DFT results

| formula | space group | system | method | remark | result |
|---|---|---|---|---|---|
| β-gallium(III) oxide | - | S_O defect, 4i site, fractional coordinates 0.16, 0, 0.61, growth regime where this defect forms most readily | r2SCAN with HSE06 band edges | further charges may be stable | energy of formation for net charge +4 with the electron chemical potential at the VBM -3.75 eV; energy of formation for net charge +3 with the electron chemical potential at the VBM -2.24 eV; energy of formation for net charge +2 with the electron chemical potential at the VBM -1.60 eV; energy of formation for net charge +1 with the electron chemical potential at the VBM 0.11 eV; energy of formation for net charge 0 with the electron chemical potential at the VBM 1.31 eV |
| Tl4CeS4 | C2/m, No. 12 | - | r2SCAN+rVV10 | - | 3p orbital population per S atom (occupied states) 4.5; DOS-weighted average of E − E_VBM over occupied S 3p states -1.92 eV |
| AgCuF6 | P312, No. 149 | - | r2SCAN meta-GGA | - | K_0 75 GPa |
| Sc2In4O9 | P-3c1, No. 165 | n-type carriers | HSE06+SOC | - | peak thermoelectric power factor per relaxation time at 300 K 2.3 ×10¹⁰ W/(m K² s); peak thermoelectric power factor per relaxation time at 600 K 6.8 ×10¹⁰ W/(m K² s); peak thermoelectric power factor per relaxation time at 900 K 12 ×10¹⁰ W/(m K² s) |
| MnTeS2 | R-3m, No. 166 | +2% biaxial strain parallel to (0001), zero out-of-plane strain | r2SCAN meta-GGA | - | calculated energy gap 0.0 eV |
| Mn2Ga2O5 | P6_3/mmc, No. 194 | - | r2SCAN+U | - | energy relative to the most stable decomposition products 107 meV atom⁻¹ |
| CsKBa2Sb2 | P-3m1 | 1 + 1 superlattice | TPSS | - | calculated energy gap 0.5 eV |
| CsBiGeCl6 | P312, No. 149 | - | r2SCAN+rVV10 | - | energy separation between the two highest valence bands 0.67 eV |
| Mo2S2SeTe | Cm, No. 8 | - | r2SCAN+D3(BJ) | doubtful | average electron effective mass 0.65 m₀ |
| interface between Mo3Si and Si(100), with segregated Li | - | - | r2SCAN meta-GGA | - | energy per unit interface area 1.28 J/m2 |
| Ca2ScPd4Ge3 | P-4m2, No. 115 | - | AM05 | - | DOS near E_F (about ±0.2 eV) 0.492 states/eV per atom |
| yttrium(III) iodide | R-3, No. 148 | - | r2SCAN+rVV10 shifted to the HSE06 gap | - | photon energy at which the direct absorption coefficient reaches 1 μm⁻¹ 3.97 eV; calculated absorption onset relative to the band gap 0.30 eV; photon energy at which the direct absorption coefficient reaches 10 μm⁻¹ 4.11 eV; coefficient of direct absorption for 589 nm light 0.00 per μm; ideal PCE at 0.5 μm absorber thickness (direct transitions only) 0.0 % |
| Ta3Ir5 | Cmmm, No. 65 | - | r2SCAN+rVV10 | - | formation energy from the elements -0.7 eV/atom |
| ZrS4Cl6 | P-1, No. 2 | - | r2SCAN+rVV10 | - | formation energy from the elements -1.1 eV/atom |
| BiS | Cm | - | r2SCAN+rVV10 | - | stiffness matrix element C11 28.4 GPa; stiffness matrix element C12 21.7 GPa; stiffness matrix element C13 18.0 GPa; stiffness matrix element C22 118 GPa; stiffness matrix element C23 39.6 GPa; stiffness matrix element C33 53.5 GPa |
| boron subphosphide | R-3m, No. 166 | V_B defect, Wyck. 18h, x/a = 0.1, y/b = 0.9, z/c = 0.38 | r2SCAN with HSE06 band edges | - | full width at half maximum of the emission band at 300 K for hole capture at charge -1 0.34 eV |
| ScHfIrCu | F-43m, No. 216 | - | GGA-PBEsol | - | lowest zone-centre optic mode frequency (negative when imaginary) 89.58 cm^-1; electron-phonon coupling parameter 0.567; electron mean free path (EMFP) at 300 K 3.216 nm |
| BaSi0.625Ge0.375O3 | P2_12_12_1, No. 19 | chemically disordered alloy | r2SCAN meta-GGA | - | formation energy from the elements -2.9 eV/atom |
| β1-Cu3Al | - | -0.75% isotropic strain within the (110) plane | EAM (force field) | - | atomic volume 11 Å^3/atom |
| KSbB2O6 | Cc | - | HSE06 hybrid DFT | - | calculated minimum direct band gap 5.30 eV; calculated SOC-corrected band gap 4.99 eV; density ρ 3.69 g/cm³; energy relative to the most stable decomposition products -1 meV atom⁻¹ |
| GdFe2B2 | I4/mmm | - | r2SCAN meta-GGA | - | ħω_p 3.35 eV; Fermi velocity v_F (rms) 4.06 ×10⁵ m/s; resistivity–mean free path product (ρλ) 20.5 ×10⁻¹⁶ Ω m²; minimum unscreened plasma frequency 3.23 eV; maximum plasma energy ħω_p 3.59 eV; resistivity–mean free path product along the best axis 19.7 ×10⁻¹⁶ Ω m² |
| La3LuO6 | R-3 | N substituting for O (site 1 of 2), 1 in 24 | GGA-PBEsol | doubtful | calculated largest gap near E_F 2.692 eV |
| Lu3AlO6 | Cmc2_1, No. 36 | Cl_O defect, at (0, 0.46, 0.71), Wyckoff 4a | r2SCAN with HSE06 band edges | - | zero-phonon line for hole capture in charge state 0 5.06 eV; relaxation energy E_rel (hole capture, initial charge 0) 1.35 eV; avg. phonon energy (h⁺ capture at q = 0) 62 meV; lower bound on the Huang–Rhys factor S for hole capture in charge state 0 21.9; emission peak energy for radiative hole capture in charge state 0 3.71 eV |
| Ca4Th3PuN8 | R-3m, No. 166 | - | r2SCAN meta-GGA | - | valence band effective density of states N_v at 300 K 1.4e+19 cm^-3; energy separation to the next valence band of the same spin 0.11 eV; E_VBM − E_VBM(opposite spin) 0.61 eV |
| CaY2ZrAs4 | P2/m, No. 10 | - | r2SCAN meta-GGA | - | orbital-resolved DOS at E_F for Ca 3d (eV⁻¹ per Ca atom) 0.047; orbital-resolved DOS at E_F for Y 4d (eV⁻¹ per Y atom) 0.11; orbital-resolved DOS at E_F for Zr 4d (eV⁻¹ per Zr atom) 0.23; orbital-resolved DOS at E_F for As 4s (eV⁻¹ per As atom) 0.001; orbital-resolved DOS at E_F for As 4p (eV⁻¹ per As atom) 0.11 |
| tetragonal bismuth chloride oxide | - | Pb_Bi defect | HSE06 hybrid DFT | further charges may be stable | (+1/−1) transition level above the valence band 0.83 eV; (+1/−1) transition level below the conduction band 2.75 eV |
| K2AgCdBr5 | Cmc2_1, No. 36 | - | r2SCAN+rVV10 | - | mean atoms-in-molecules (AIM) charge on K 0.85 e; mean atoms-in-molecules (AIM) charge on Ag 0.48 e; mean atoms-in-molecules (AIM) charge on Cd 1.04 e; mean atoms-in-molecules (AIM) charge on Br -0.64 e |
| GeAsS | Pnna, No. 52 | Cl_S defect, optimal growth conditions for forming the defect | r2SCAN+rVV10 with HSE06 band edges | further charges may be stable | defect formation enthalpy with the Fermi energy at midgap 1.00 eV |
| VSbO2F6 | P-1, No. 2 | - | r2SCAN+rVV10 | - | stiffness matrix element C24 6.7 GPa; stiffness matrix element C25 3.8 GPa; stiffness matrix element C26 -7.9 GPa; stiffness matrix element C34 1.7 GPa; stiffness matrix element C35 -7.6 GPa; stiffness matrix element C36 -0.8 GPa |
| GaAlO3 | Pna2_1, No. 33 | Si_Ga defect, at (0.18, 0.15, 0), Wyckoff 4a | HSE06 hybrid DFT | further charges may be stable | (+1/0) donor level above the valence band 5.26 eV; (+1/0) donor level below the conduction band 0.02 eV |
| Cs2Ag2USe4 | C2/m, No. 12 | - | HSE06 hybrid DFT | - | calculated minimum direct band gap 2.10 eV |
| GaAl2P2N | Imm2, No. 44 | - | r2SCAN meta-GGA | - | K_0 112 GPa |